Formula; Theory; Remark; Electronic dielectric constant; Static dielectric constant
a-Si₂₂B₁₈O₃₇.₈N₂₂.₂; r2SCAN+rVV10; a learned potential made the glass; 2.74; 4.85
amorphous Hf54Al23Si23 oxynitride with 50% N; r2SCAN+rVV10; a learned potential made the glass; 4.78; 16.8
amorphous Ge28Ga17Se55; r2SCAN+rVV10; a learned potential made the glass; 9.16; 18.3
a-B₂₂.₆Si₁₀.₄Zr₄.₁O₆₂.₉; r2SCAN+rVV10; a learned potential made the glass; 2.38; 4.70
amorphous Zr50Bi25Ti25 oxide; r2SCAN+rVV10; a learned potential made the glass; 5.17; 28.8
a-SiN₀.₅₈₇ (mass density 2.482 g cm⁻³); r2SCAN+rVV10; a learned potential made the glass; 9.03; 12.4
a-Si₂₃.₇Al₅.₆Sr₄.₅Li₃.₈O₆₂.₃; r2SCAN+rVV10; a learned potential made the glass; 2.32; 5.89
a-In₃₃Si₅.₈O₆₁.₂; r2SCAN+rVV10; a learned potential made the glass; 4.04; 14.2
an amorphous solid of 69.4% SiO2, 10.8% B2O3, 3.1% BaO, 10.4% Na2O, 6.3% K2O by moles; r2SCAN+rVV10; a learned potential made the glass; 2.23; 5.85
amorphous indium-germanium-phosphorus-selenium (20 at.% In, 21 at.% Ge, 12 at.% P and 47 at.% Se); r2SCAN+rVV10; a learned potential made the glass; 10.5; 22.7
a-In₁₅.₂Sn₁₄.₈Ga₇O₆₃; r2SCAN+rVV10; a learned potential made the glass; 4.26; 15.4
amorphous Ge7Se93; r2SCAN+rVV10; a learned potential made the glass; 7.18; 8.79
amorphous Al72Ti19Mg9 oxide; r2SCAN+rVV10; a learned potential made the glass; 3.31; 11.9
amorphous silicon-selenium (9 at.% Si and 91 at.% Se); r2SCAN+rVV10; a learned potential made the glass; 6.80; 8.29
amorphous arsenic-selenium (15 at.% As and 85 at.% Se); r2SCAN+rVV10; a learned potential made the glass; 7.71; 10.5
a-Si₁₉.₈Al₈.₈Y₈.₁O₆₀.₂N₃.₂; r2SCAN+rVV10; a learned potential made the glass; 2.76; 8.09
a-Ta₂₄.₂Y₄.₂Al₁.₈O₆₉.₇; r2SCAN+rVV10; a learned potential made the glass; 4.11; 17.7
a-Sn₁₈.₅In₁₇.₈O₆₃.₇; r2SCAN+rVV10; a learned potential made the glass; 4.37; 15.2
amorphous Si66Al34 oxynitride with 35% N; r2SCAN+rVV10; a learned potential made the glass; 2.99; 7.02
a-Al₂₀.₄B₁₉.₆O₆₀; r2SCAN+rVV10; a learned potential made the glass; 2.48; 6.09
a-Ta₁₈.₇Al₅.₈Nb₃.₇Si₂.₄O₆₉.₄; r2SCAN+rVV10; a learned potential made the glass; 3.96; 15.5
amorphous Si72Al28 oxynitride with 37% N; r2SCAN+rVV10; a learned potential made the glass; 2.98; 6.73
a-SiC₀.₄₃₅N₀.₇₃₉ (mass density 2.736 g cm⁻³); r2SCAN+rVV10; "a learned potential made the glass; the glass is under strong stress"; 5.41; 10.3
a-Al₁₅.₆Ge₁₅.₂Si₃.₆Ga₁.₈O₆₃.₈; r2SCAN+rVV10; a learned potential made the glass; 2.78; 7.46